DFT results

Sc$_{3}$Ag$_{2}$Al (Cmmm)
functional: r2SCAN meta-GGA
ħω_p: 3.89 eV
root-mean-square Fermi velocity: 3.95 ×10⁵ m/s
ρ·λ: 13.7 ×10⁻¹⁶ Ω m²
minimum unscreened plasma frequency: 3.78 eV
Drude plasma energy (maximum over directions): 4.01 eV
ρλ along the most favorable axis: 12.7 ×10⁻¹⁶ Ω m²

(Lu$_{0.75}$Gd$_{0.25}$)$_{2}$O$_{3}$ (Ia$\bar{3}$), chemically disordered alloy
functional: HSE06 hybrid DFT
theoretical energy band gap: 5.26 eV